Compound  Symmetry  Theory  Remark  Energy of formation [eV per atom]
NiC  #63  r²SCAN+rVV10  -  0.79
InAl3P2Sb2  R3m  LDA  doubtful: it includes the strain energy of another functional's geometry  -0.24